junction between CaSnO₃ and PbSnO₃, pseudomorphic on KTaO₃(001)
functional: a dielectric-dependent hybrid+SOC
remark: this method failed a lab check: barrier for electrons
conduction band discontinuity ΔEc (positive if higher in PbSnO₃): -0.476 eV

In0.25Ga0.75As0.4375P0.5625/In0.6875Ga0.3125P on GaAs(110)
functional: HSE06+SOC
conduction band discontinuity ΔEc (positive if higher in In₀.₆₈₇₅Ga₀.₃₁₂₅P): -0.024 eV
valence band discontinuity ΔEv (positive if higher in In₀.₂₅Ga₀.₇₅As₀.₄₃₇₅P₀.₅₆₂₅): 0.125 eV
calculated bandgap of In₀.₂₅Ga₀.₇₅As₀.₄₃₇₅P₀.₅₆₂₅: 1.592 eV
calculated bandgap of In₀.₆₈₇₅Ga₀.₃₁₂₅P: 1.693 eV

junction between Al₀.₅₆₂₅Ga₀.₄₃₇₅As₀.₈₁₂₅Sb₀.₁₈₇₅ and Ge, pseudomorphic on Ge(110)
functional: HSE06+SOC
remark: this method failed a lab check: barrier for electrons
conduction band discontinuity ΔEc (positive if higher in Ge): -0.133 eV

junction between ZnSe and Hg₀.₅Zn₀.₄₃₇₅Mg₀.₀₆₂₅S, pseudomorphic on ZnSe(110)
functional: HSE06+SOC
conduction band discontinuity ΔEc (positive if higher in Hg₀.₅Zn₀.₄₃₇₅Mg₀.₀₆₂₅S): -0.960 eV
valence band discontinuity ΔEv (positive if higher in ZnSe): 0.270 eV
calculated bandgap of ZnSe: 2.323 eV
calculated bandgap of Hg₀.₅Zn₀.₄₃₇₅Mg₀.₀₆₂₅S: 1.634 eV